Calculated properties

Formula, Space group, Theory, Remark, Result, experiment
ZnCN₃H₆I₃, "P1, #1", r2SCAN+rVV10, -, E_hull 18 meV per atom; cohesive energy per atom 3.45 eV per atom; ρ 3.38 g/cm^3; spin-orbit-corrected formation energy per atom -0.435 eV per atom, -
AlNOZn, "Pmc2₁, #26", DFT (r2SCAN), -, spontaneous polarization P_s 116 μC cm⁻²; upper bound on the polarization switching barrier 149 meV per atom; potential-well depth of the polar phase (upper limit) 142 meV per atom; intrinsic coercive field E_c (upper bound) 52.8 MV/cm; total-energy difference E(nonpolar reference) − E(polar) 142 meV per atom, -
Bi₃I₂O₄Tl, "Amm2, #38", r2SCAN shifted to the HSE06 gap, -, calculated blueshift of the absorption onset from the bandgap 0.64 eV; lowest photon energy with direct absorption coefficient α_dir ≥ 10 μm⁻¹ 3.17 eV; α_dir(589 nm) 0.00 per μm; ideal solar conversion efficiency of a 0.5 micron thick PV cell without phonon-assisted absorption 3.5 %, -
Cs2Rb2AuBr3, Cmmm, WC, -, volume per atom 41.8 Å³/atom, -
HgO, "F4̄3m, #216", RPA@r2SCAN, doubtful: it includes the strain energy of another functional's geometry, formation energy -0.25 eV per atom, "HgO (montroydite (red, orthorhombic), Pnma): formation enthalpy -90.83 kJ/mol (298.15 K)"
Al₃GeNi₄, "R3, #146", DFT (r2SCAN), -, DOS at E_F 0.24 per eV per atom, -
AlBi₂Pd₈, "C2/m, #12", DFT (r2SCAN), -, imaginary part of the interband dielectric function at 0.5 eV 90; imaginary part of the interband dielectric function at 0.75 eV 55; imaginary part of the interband dielectric function at 1 eV 40; imaginary part of the interband dielectric function at 1.25 eV 37; imaginary part of the interband dielectric function at 1.5 eV 29; imaginary part of the interband dielectric function at 2 eV 19, -
Bi3AlSb2O11, Pc, hybrid DFT (HSE06), -, calculated direct gap E_g^dir 4.36 eV; calculated band gap with SOC 3.88 eV; calculated lowest direct energy gap with spin–orbit effects 3.88 eV, -
Li2CrO3, C2/m, r2SCAN+U, -, calculated direct gap E_g^dir 0.69 eV, -
C₁₆H₁₀Br₂F₄N₂, "P1̄, #2", r2SCAN+rVV10, -, volume per atom 11.4 Å³/atom, -
tetragonal NbAs(001) on D022 NbGa₃(001), -, r2SCAN+rVV10, -, shortest interatomic distance across the interface 2.60 angstrom; contact potential V_c -0.106 eV, -
Br₆LaLi₂Na, "R3, #146", r2SCAN+rVV10 shifted to the HSE06 gap, -, n_∞ 1.79; electronic dielectric constant 3.19; optical constant n at 589 nm 1.82; birefringence Δn at long wavelengths 0.012; optical anisotropy Δn (589 nm) 0.013; ν_d 36, -